| crystal | space group | method | result |
|---|---|---|---|
| Mn₅O₈ | C2/m | r²SCAN+U | elastic constant (C11) 118 GPa; elastic constant (C12) 35.1 GPa; elastic constant (C13) 16.9 GPa; elastic constant (C22) 338 GPa; elastic constant (C23) 57.6 GPa; elastic constant (C33) 197 GPa |
| InMo4O6 | P4/mbm | r²SCAN+U | mean Bader charge (In) 1.01 e; mean Bader charge (Mo) 1.57 e; mean Bader charge (O) -1.21 e |
| high-temperature monoclinic BiPO₄ | - | r²SCAN | elastic constant (C11) 91.4 GPa; elastic constant (C12) 34.0 GPa; elastic constant (C13) 36.0 GPa; elastic constant (C22) 183 GPa; elastic constant (C23) 42.7 GPa; elastic constant (C33) 112 GPa |
| Ca3Co4Sn4 | I-43m | r²SCAN | states at the Fermi level per eV per atom of its element (Ca 3d) 0.35; states at the Fermi level per eV per atom of its element (Co 3d) 1.30; states at the Fermi level per eV per atom of its element (Sn 5s) 0.025; states at the Fermi level per eV per atom of its element (Sn 5p) 0.44 |